Computed values

r2SCAN predicts that Dy2ReB6 [No. 55] has a nearest neighbours (B–B) of 1.73 Å, a nearest neighbours (Re–B) of 2.36 Å and a nearest neighbours (Dy–B) of 2.60 Å. r2SCAN gives Cs2Pa3PuO12 [R-3m] a nearest neighbours (Pu–O) of 2.00 Å, a nearest neighbours (Pa–O) of 2.14 Å and a nearest neighbours (Cs–O) of 3.41 Å. r2SCAN gives CaCuScTe2S [Cmcm] a nearest neighbours (Cu–S) of 2.34 Å, a nearest neighbours (Cu–Te) of 2.61 Å, a nearest neighbours (Sc–S) of 2.70 Å and a nearest neighbours (Ca–S) of 2.92 Å. r2SCAN predicts that La3Au2Ge2 [C2/m] has a nearest neighbours (Ge–Ge) of 2.69 Å, a nearest neighbours (Au–Ge) of 2.71 Å and a nearest neighbours (La–Au) of 3.13 Å. r2SCAN predicts that La2Pd2Pt6Sb [No. 38] has a nearest neighbours (Pt–Sb) of 2.47 Å, a nearest neighbours (Pd–Sb) of 2.53 Å, a nearest neighbours (Pt–Pt) of 2.69 Å and a nearest neighbours (La–Pt) of 2.99 Å. r2SCAN predicts that HfMn6GaSn5 [No. 187] has a nearest neighbours (Mn–Ga) of 2.65 Å, a nearest neighbours (Mn–Sn) of 2.69 Å and a nearest neighbours (Hf–Sn) of 2.96 Å. r2SCAN gives La3Pt4Sn4 [No. 71] a nearest neighbours (Pt–Sn) of 2.62 Å and a nearest neighbours (La–Pt) of 3.33 Å. r2SCAN gives Ca4Zn3Si [No. 25] a nearest neighbours (Zn–Si) of 2.52 Å, a nearest neighbours (Zn–Zn) of 2.52 Å, a nearest neighbours (Ca–Zn) of 3.08 Å and a nearest neighbours (Ca–Si) of 3.13 Å. r2SCAN+rVV10 predicts that LiTi3S6 [P-3m1] has a nearest neighbours (Ti–S) of 2.40 Å and a nearest neighbours (Li–S) of 2.55 Å. r2SCAN+U+rVV10 predicts that NaCuNpCl6 [No. 163] has a nearest neighbours (Cu–Cl) of 2.54 Å, a nearest neighbours (Np–Cl) of 2.61 Å and a nearest neighbours (Na–Cl) of 2.76 Å. r2SCAN gives ZnIn4Ga [No. 97] a nearest neighbours (Zn–Ga) of 2.78 Å and a nearest neighbours (Zn–In) of 3.00 Å. r2SCAN gives Y2Mo2Si2C [No. 12] a nearest neighbours (Mo–C) of 2.00 Å, a nearest neighbours (Si–Si) of 2.47 Å and a nearest neighbours (Y–C) of 2.60 Å. r2SCAN predicts that Ca4Ni [Pm-3m] has a nearest neighbours (Ca–Ni) of 2.79 Å and a nearest neighbours (Ca–Ca) of 3.94 Å. r2SCAN gives IrPt3 [R-3m] a nearest neighbours (Ir–Pt) of 2.72 Å and a nearest neighbours (Pt–Pt) of 2.78 Å. r2SCAN gives SrMgZrPt2 [No. 119] a nearest neighbours (Mg–Pt) of 2.71 Å, a nearest neighbours (Pt–Pt) of 2.71 Å, a nearest neighbours (Zr–Pt) of 2.71 Å and a nearest neighbours (Sr–Pt) of 3.39 Å. r2SCAN predicts that SrNiUSe3 [No. 63] has a nearest neighbours (Ni–Se) of 2.41 Å, a nearest neighbours (U–Se) of 2.83 Å and a nearest neighbours (Sr–Se) of 3.10 Å. r2SCAN predicts that Sr2Cu4AgAs3 [No. 115] has a nearest neighbours (Cu–As) of 2.40 Å, a nearest neighbours (Cu–Ag) of 2.54 Å and a nearest neighbours (Sr–As) of 3.24 Å. r2SCAN+rVV10 predicts that C12H9BrO [Cc] has a nearest neighbours (C–H) of 1.08 Å, a nearest neighbours (C–O) of 1.37 Å, a nearest neighbours (C–C) of 1.39 Å and a nearest neighbours (C–Br) of 1.90 Å. r2SCAN predicts that AcInO2Se [No. 11] has a nearest neighbours (In–O) of 2.09 Å, a nearest neighbours (Ac–O) of 2.46 Å and a nearest neighbours (In–Se) of 2.52 Å. r2SCAN gives Sc2ZrP3 [Pnma] a nearest neighbours (Sc–P) of 2.64 Å and a nearest neighbours (Zr–P) of 2.64 Å. r2SCAN predicts that Ba5Ru3O12 [No. 62] has a nearest neighbours (Ru–O) of 1.87 Å and a nearest neighbours (Ba–O) of 2.55 Å. r2SCAN+rVV10 predicts that SrAgScTe3 [No. 63] has a nearest neighbours (Ag–Te) of 2.74 Å, a nearest neighbours (Sc–Te) of 2.99 Å and a nearest neighbours (Sr–Te) of 3.33 Å. r2SCAN gives Na2TeF6 [No. 162] a nearest neighbours (Te–F) of 2.09 Å and a nearest neighbours (Na–F) of 2.28 Å. r2SCAN gives La5Au3 [No. 12] a nearest neighbours (La–Au) of 2.97 Å. r2SCAN predicts that B2 CoGa has a nearest neighbours (Co–Ga) of 2.47 Å. r2SCAN predicts that Mg5PdSn [No. 123] has a nearest neighbours (Mg–Sn) of 2.90 Å, a nearest neighbours (Mg–Mg) of 2.91 Å and a nearest neighbours (Mg–Pd) of 2.91 Å. r2SCAN predicts that Sc4AsTe2Se [No. 10] has a nearest neighbours (Sc–As) of 2.66 Å, a nearest neighbours (Sc–Se) of 2.72 Å and a nearest neighbours (Sc–Te) of 2.96 Å. r2SCAN gives Ti3TaCo4 [No. 166] a nearest neighbours (Ti–Co) of 2.57 Å and a nearest neighbours (Ta–Co) of 2.61 Å. r2SCAN predicts that NbV4W5 [P4/mmm] has a nearest neighbours (V–W) of 2.66 Å and a nearest neighbours (Nb–W) of 2.76 Å. r2SCAN+rVV10 predicts that C28H20Cl6FeN4 [No. 2] has a nearest neighbours (H–C) of 1.08 Å, a nearest neighbours (N–C) of 1.32 Å, a nearest neighbours (C–C) of 1.37 Å, a nearest neighbours (C–Cl) of 1.77 Å and a nearest neighbours (Fe–C) of 2.02 Å. r2SCAN predicts that Ca2MgTaO6 [No. 14] has a nearest neighbours (Ta–O) of 1.98 Å, a nearest neighbours (Mg–O) of 2.06 Å and a nearest neighbours (Ca–O) of 2.34 Å. r2SCAN predicts that sillimanite (Al2SiO5) [No. 62] has a nearest neighbours (Si–O) of 1.58 Å and a nearest neighbours (Al–O) of 1.71 Å.